{"formula": "Hf2RhGe", "sg": "P21/m", "xc": "r²SCAN", "reflectance (450 nm) [%]": 43, "reflectance (550 nm) [%]": 48, "reflectance (633 nm) [%]": 50, "reflectance (650 nm) [%]": 50}
{"formula": "Hg3ZrSe2Cl6", "sg": "P-3m1", "xc": "r2SCAN+SOC", "valence spin splitting [meV]": 0.00, "valence spin splitting coefficient α [eV Å]": 0.00, "conduction spin splitting [meV]": 0.00, "conduction spin splitting coefficient α [eV Å]": 0.00}
{"formula": "CuBSeS", "sg": "Cc", "case": "F dopant on a S site", "xc": "r2SCAN with HSE06 band edges", "remark": "further charges may be stable", "zero phonon line (hole capture at charge -1) [eV]": 1.28, "relaxation energy (hole capture at charge -1) [eV]": 0.47, "emission peak if radiative (hole capture at charge -1) [eV]": 0.81, "emission width at 300 K (hole capture at charge -1) [eV]": 0.38}
{"formula": "Sr2ScHO3", "sg": "P4/nmm", "xc": "r²SCAN", "electron density of states mass [m_e]": 6.1, "effective density of conduction states at 300 K [per cm³]": 3.7e+20, "distance to the next conduction band [eV]": 0.00, "hole mass [m_e]": 2.9, "hole density of states mass [m_e]": 5.5, "effective density of valence states at 300 K [per cm³]": 3.2e+20}
{"formula": "MnPd2O6", "sg": "P-31m", "xc": "r2SCAN+rVV10", "electron density of states mass [m_e]": 0.80, "effective density of conduction states at 300 K [per cm³]": 1.8e+19, "distance to the next conduction band of its spin [eV]": 0.34, "distance to the conduction bottom of the other spin [eV]": 0.21, "hole mass [m_e]": 3.1, "hole density of states mass [m_e]": 6.1}
{"formula": "Nb4CrN5", "sg": "I4/m", "xc": "SevenNet-l3i5 (machine-learned potential)", "volume [Å³ per atom]": 11}
{"formula": "AgZn2In2", "sg": "C2/c", "xc": "r²SCAN", "mean Bader charge (Ag) [e]": -0.33, "mean Bader charge (Zn) [e]": -0.04, "mean Bader charge (In) [e]": 0.20}
{"formula": "Sr6SeS5", "sg": "C2/m", "case": "N dopant on a Se site", "xc": "r2SCAN+rVV10 with HSE06 band edges", "transition level above valence band (+1/0) [eV]": 0.65, "transition level below conduction band (+1/0) [eV]": 2.71, "transition level above valence band (0/-1) [eV]": 1.70, "transition level below conduction band (0/-1) [eV]": 1.65}